When trigonal Hf₂NbC₃ (P3̄m1, #164) is calculated with r²SCAN, the ρ_0λ along c is 14.92 10⁻¹⁶ Ω m². When Cu5Si (R32) is calculated with r²SCAN, the ρ_0λ along c is 10.58 10⁻¹⁶ Ω m². We ran SOGGA on tetragonal In₂Al (P4/mmm, #123) and found that its ρ_0λ along c is 6.956 10⁻¹⁶ Ω m². When tetragonal Y₃RhZn₂ (P4/mmm, #123) is calculated with GGA-PBEsol, the ρ_0λ along c is 22.11 10⁻¹⁶ Ω m².